When cubic In₄GeS₄ (Pa-3, #205) is calculated with r2SCAN, the rigidity modulus is 19.4 GPa, the elastic modulus is 48.7 GPa, the Poisson's ratio (μ) is 0.25, the theoretical density is 4.71 g/cm³, the inverse volume compressibility is 32.8 GPa and the A^U is 0.46.